Simulation summary

K8In11 (R-3c); DFT (r2SCAN); distance to the convex hull: 0.0 meV atom⁻¹; atomisation energy per atom: 2.01 eV per atom; Fermi-level density of states: 0.43 per eV per atom; unrenormalized Sommerfeld coefficient γ0: 19.4 mJ/(mol K²); crystal density: 3.55 g cm⁻³
Ru3AlGe2 (Cmmm); DFT (r2SCAN); distance to the convex hull: 9 meV atom⁻¹; atomisation energy per atom: 5.47 eV per atom; Fermi-level density of states: 0.26 per eV per atom; unrenormalized Sommerfeld coefficient γ0: 3.72 mJ/(mol K²); crystal density: 9.81 g cm⁻³
MgCd3Se4 (P-43m); self-consistent phonons (a learned potential corrected by r2SCAN+rVV10, on DFT's structure as the potential relaxed it when warm); lowest temperature of dynamical stability from SCPH with an r2SCAN-corrected MLIP: 0.0 K; anharmonicity score at 300 K for classical nuclei from SCPH with an r²SCAN-corrected ML potential: 0.26; static frequency of the softest cell-doubling mode at 300 K (SCPH, r2SCAN-corrected potential): 29 cm⁻¹; lowest static optical phonon frequency at Γ (SCPH, r²SCAN-corrected potential, 300 K): 39 cm⁻¹; SCPH lowest static phonon frequency of the superlattice at 300 K with an interatomic potential corrected to the r2SCAN level: 23 cm⁻¹; S_vib (300 K, SCPH, r2SCAN-corrected MLIP): 321.6 J/(mol K)
Y3CoC4 (Immm); DFT (r2SCAN); distance to the convex hull: 113 meV atom⁻¹; atomisation energy per atom: 6.26 eV per atom; Fermi-level density of states: 0.34 per eV per atom; unrenormalized Sommerfeld coefficient γ0: 6.48 mJ/(mol K²); crystal density: 5.60 g cm⁻³